First-principles data

## Mo3IrPt2 [P2/m, No. 10]
MACE-MPA-0 (machine-learned potential) results
atomic volume: 15.1 A^3/atom

## Hf8InGa3C4 [Imm2, No. 44]
r2SCAN results
atomic volume: 16.5 A^3/atom